HSE06 run on MnPtO4 (I41md) finished: magnetic moment = 0.00 μB/formula unit